Simulation summary

compound & space group & method & result \\
\hline
N₂SiTi₄ & Cmcm, #63 & r2SCAN & energy above hull 49 meV/atom; cohesive energy 6.14 eV/atom; states at Fermi level 0.51 per eV per atom; unenhanced Sommerfeld coefficient 8.40 mJ/(mol K²); density 4.86 g/cm³ \\
rhombohedral AlBiO₃ & R3c, #161 & r2SCAN & mean linear thermal expansion coefficient at 300 K 7.271 10⁻⁶/K; mean Grüneisen parameter at 300 K 1.049; heat capacity at constant pressure at 300 K 95.30 J/(mol K); entropy at 298.15 K 98.10 J/(mol K) \\